Computed values

## CuAlO2 [P4/mmm]
PBE+D3(BJ) results
unit cell volume (4 atoms): 41.98 Å³
volume per atom: 10.49 Å³